1. FeSiB (space group C2/m), (001) slab, slab: large: RPBE adsorption energy of H by RPBE -0.459 eV
2. NbNiAs (space group Pnma), (210) slab: RPBE adsorption energy of H by RPBE -0.59 eV, adsorption energy of OH by RPBE -0.862 eV, adsorption energy of H less that of OH by RPBE 0.27 eV
3. FeCo4 (space group I4/m), (310) slab: RPBE adsorption energy of H by RPBE -0.412 eV
4. Nb4GaC2 (space group Cmcm), (130) surface: RPBE adsorption energy of H by RPBE -1.15 eV
5. Hf6N5 (space group C2/m): RPBE adsorption energy of H by RPBE -0.271 eV
6. molybdenum diarsenide (space group C2/m), (20-1) slab: RPBE adsorption energy of H by RPBE 0.13 eV, adsorption energy of OH by RPBE 0.60 eV, adsorption energy of H less that of OH by RPBE -0.47 eV
7. Ac2ZnIn (space group Fm-3m), (110) slab: RPBE adsorption energy of H by RPBE -0.468 eV, adsorption energy of CO by RPBE -0.72 eV, adsorption energy of H less that of CO by RPBE 0.25 eV
8. CrPt4Ga2 (space group P-1), (010) slab: RPBE adsorption energy of H by RPBE -0.15 eV, adsorption energy of OH by RPBE 0.07 eV, adsorption energy of H less that of OH by RPBE -0.22 eV